HfTi2O6 (C2/m); DFT (r2SCAN); mean Bader basin volume (Hf): 10.3 Å³; mean Bader basin volume (Ti): 6.9 Å³; mean Bader basin volume (O): 13.2 Å³
Ni5Rh2Pd2 (P-1); DFT (r2SCAN); mean Bader basin volume (Ni): 10.8 Å³; mean Bader basin volume (Rh): 14.4 Å³; mean Bader basin volume (Pd): 14.7 Å³
CoNi5Zn6 (Cmmm); DFT (r2SCAN); mean Bader basin volume (Co): 11.9 Å³; mean Bader basin volume (Ni): 12.1 Å³; mean Bader basin volume (Zn): 11.2 Å³
Rb3MnNp2Te6 (C2/m); r2SCAN+rVV10; mean Bader basin volume (Rb): 29.9 Å³; mean Bader basin volume (Mn): 15.1 Å³; mean Bader basin volume (Np): 23.5 Å³; mean Bader basin volume (Te): 47.9 Å³
RbBi2Br7 (P-1); r2SCAN+rVV10; mean Bader basin volume (Rb): 31.2 Å³; mean Bader basin volume (Bi): 22.7 Å³; mean Bader basin volume (Br): 38.9 Å³
Hf2Ni3Rh3 (Pmmm); DFT (r2SCAN); mean Bader basin volume (Hf): 11.8 Å³; mean Bader basin volume (Ni): 12.7 Å³; mean Bader basin volume (Rh): 16.6 Å³
WMoF6 (R-3); r2SCAN+U; mean Bader basin volume (W): 13.9 Å³; mean Bader basin volume (Mo): 12.8 Å³; mean Bader basin volume (F): 14.5 Å³
Ca3Cu2Ga3 (Cmcm); DFT (r2SCAN); mean Bader basin volume (Ca): 14.8 Å³; mean Bader basin volume (Cu): 21.2 Å³; mean Bader basin volume (Ga): 27.0 Å³
C6H13NO4 (P2/c); r2SCAN+rVV10; mean Bader basin volume (C): 7.9 Å³; mean Bader basin volume (H): 5.5 Å³; mean Bader basin volume (O): 17.4 Å³; mean Bader basin volume (N): 7.3 Å³
Na5Cu3HAs4O16 (P-1); r2SCAN+U; mean Bader basin volume (Na): 8.5 Å³; mean Bader basin volume (Cu): 10.5 Å³; mean Bader basin volume (H): 1.2 Å³; mean Bader basin volume (As): 7.7 Å³; mean Bader basin volume (O): 15.8 Å³
MgCu8Zn2 (Immm); DFT (r2SCAN); mean Bader basin volume (Mg): 5.7 Å³; mean Bader basin volume (Cu): 13.6 Å³; mean Bader basin volume (Zn): 13.0 Å³
LaTaPt2Sn2 (Pmn21); DFT (r2SCAN); mean Bader basin volume (La): 22.0 Å³; mean Bader basin volume (Ta): 16.3 Å³; mean Bader basin volume (Pt): 26.6 Å³; mean Bader basin volume (Sn): 24.5 Å³
Y3Pt2Zn (P4/mmm); DFT (r2SCAN); mean Bader basin volume (Y): 15.3 Å³; mean Bader basin volume (Pt): 28.9 Å³; mean Bader basin volume (Zn): 25.5 Å³
Nb2Co3Ir (P63/mmc); DFT (r2SCAN); mean Bader basin volume (Nb): 13.8 Å³; mean Bader basin volume (Co): 11.7 Å³; mean Bader basin volume (Ir): 19.1 Å³
Ba6Au5Sb (Immm); DFT (r2SCAN); mean Bader basin volume (Ba): 27.8 Å³; mean Bader basin volume (Au): 37.0 Å³; mean Bader basin volume (Sb): 44.1 Å³
CuCd3Cl8 (C2/m); r2SCAN+U+rVV10; mean Bader basin volume (Cu): 10.8 Å³; mean Bader basin volume (Cd): 15.7 Å³; mean Bader basin volume (Cl): 28.1 Å³